Calculated properties

Within r2SCAN, Sc5MgZn4 in P4/mmm, tetragonal is found to have an absorption of a small sphere in water (400 to 700 nm) of 21 μm²/μm³ and an absorption of a small sphere in water (700 to 1350 nm) of 6.1 μm²/μm³.